DFT results

Compound & Space group & System & Method & Remark & ΔE‡_diss from H$_2$O(g) (r²SCAN) [eV] \\
\hline
W5Si3 & I4/mcm & (101) surface & r2SCAN & on (101), with the saddle 0.45 eV below the gas & 0.00 \\